## Y2BaS4 [Pnma]
r²SCAN results
conventional cell volume (Z = 4): 723.2 Å³

## Al2NiV2B2 [Cmmm]
r²SCAN results
conventional cell volume: 148.6 Å³
number of atoms in the cell: 14
volume per atom: 10.61 Å³

## MnNa2Ge2Se6 [I4/mcm]
SCAN results
conventional cell volume: 1165 Å³
number of formula units Z: 4

## TlI [I4/m]
r2SCAN+rVV10 results
conventional cell volume (16 atoms): 701.1 Å³
volume per atom: 43.82 Å³